DFT results

LDA run on CuPt-ordered GaInSb₂ finished: cell volume (hexagonal axes) = 369.3 Å³, number of formula units Z = 3, volume per atom = 30.77 Å³
r²SCAN run on triclinic Ag₃Cu₃P₂S₈ (P1, triclinic) finished: conventional cell volume = 307.0 Å³, number of atoms in the cell = 16
PET-OMat-S (machine-learned potential) run on rhombohedral MoO₆Y₃ (R3̄, rhombohedral) finished: unit cell volume (hexagonal axes, 60 atoms) = 870.3 Å³, volume per atom = 14.51 Å³
r²SCAN run on cubic lutetium dihydride finished: volume of the unit cell = 125.6 Å³, number of formula units Z = 4
r2SCAN+rVV10 run on trigonal zirconium nitride fluoride (ZrNF) (P3̄m1, trigonal) finished: volume of the unit cell = 87.24 Å³, number of formula units Z = 2, volume per atom = 14.54 Å³
r²SCAN run on RhPdAs (P4/nmm) finished: unit-cell volume (Z = 2) = 93.24 Å³
PBE+D3(BJ) run on trigonal S₅SeSn₂Zr (P3m1, trigonal) finished: unit cell volume = 204.0 Å³, number of atoms in the cell = 9
PBEsol+D3(BJ) run on tetragonal AsCa₂Cs₂P (P4mm, tetragonal) finished: unit-cell volume = 196.5 Å³, number of formula units Z = 1, volume per atom = 32.74 Å³
SCAN run on rocksalt sodium fluoride finished: unit cell volume = 96.41 Å³, number of formula units Z = 4
r²SCAN run on rocksalt indium(III) phosphide finished: unit cell volume = 165.7 Å³, number of formula units Z = 4
PBEsol run on double perovskite La₂LiNbO₆ finished: unit cell volume = 252.7 Å³, number of atoms in the cell = 20
r²SCAN run on K2AcSbS4 (P2/m) finished: unit cell volume = 229.9 Å³, number of formula units Z = 1
PBEsol run on cubic HfZn₇ (Fm3̄m, cubic) finished: cell volume V (Z = 4) = 492.7 Å³
SevenNet-l3i5+D3(BJ) (machine-learned potential) run on monoclinic Hg₄Mg₃S₄Te₆Zn₃ (Pm, monoclinic) finished: unit cell volume (20 atoms) = 568.4 Å³, volume per atom = 28.42 Å³
r2SCAN0+SOC run on trigonal BaBiO₆V (P312, trigonal) finished: volume of the conventional unit cell = 137.6 Å³, number of formula units Z = 1
SevenNet-l3i5 (machine-learned potential) run on α-silicon nitride finished: volume of the conventional unit cell = 298.8 Å³, number of formula units Z = 4
r²SCAN run on Pu2C3-type lanthanum sesquicarbide finished: volume of the conventional unit cell (40 atoms) = 689.6 Å³, volume per atom = 17.24 Å³
MS-B86bl run on W3Pt2Ni (P4/mmm) finished: cell volume (Z = 1) = 86.31 Å³, volume per atom = 14.38 Å³
SCAN run on alpha-MoSi2 (I4/mmm) finished: conventional cell volume (Z = 2) = 79.80 Å³
r2SCAN+rVV10 run on Rb2LiGdCl6 (Fm-3m) finished: volume of the unit cell = 1094 Å³, number of atoms in the cell = 40, volume per atom = 27.34 Å³
r2SCAN+SOC run on orthorhombic Nb₂Ta (Cmcm, orthorhombic) finished: unit cell volume = 216.3 Å³, number of atoms in the cell = 12, volume per atom = 18.02 Å³
r²SCAN run on orthorhombic AgAu₅Ti₂ (Cmmm, orthorhombic) finished: unit cell volume = 271.4 Å³, number of formula units Z = 2
r²SCAN run on monoclinic Ge₂N₅TiZr (P2/c, monoclinic) finished: unit cell volume (36 atoms) = 418.3 Å³, volume per atom = 11.62 Å³
SevenNet-0 (machine-learned potential) run on FeGa (Pm-3m) finished: cell volume (2 atoms) = 24.53 Å³, volume per atom = 12.27 Å³
r2SCAN+rVV10 run on TeSe2 (C2) finished: unit-cell volume = 172.9 Å³, number of formula units Z = 2
r²SCAN run on monoclinic AlMgO₅P (P2₁/c, monoclinic) finished: volume of the conventional unit cell = 396.8 Å³, number of atoms in the cell = 32
r²SCAN run on rhombohedral Er₃Si₂Zn₆ (R3̄m, rhombohedral) finished: unit cell volume (hexagonal axes) = 597.0 Å³, number of atoms in the cell = 33
PBEsol run on monoclinic Fe₅Ni₄Pt₃ (Pm, monoclinic) finished: unit cell volume (Z = 1) = 145.0 Å³, volume per atom = 12.08 Å³
MACE-MPA-0 (machine-learned potential) run on Pt2GeSi (Pmc21) finished: volume of the conventional unit cell = 127.7 Å³, number of atoms in the cell = 8
rSCAN run on TiCo2Al (P4/mmm) finished: unit cell volume (4 atoms) = 48.94 Å³
HSE06 run on zinc aluminate spinel (Fd3̄m, cubic) finished: cell volume V = 527.5 Å³, number of formula units Z = 8, volume per atom = 9.420 Å³
PBE run on ZrWO4 (Pc) finished: unit-cell volume (Z = 2) = 135.1 Å³